At the r2SCAN+U level, BaCoF4 (Cc) shows a bulk modulus K of 61 GPa.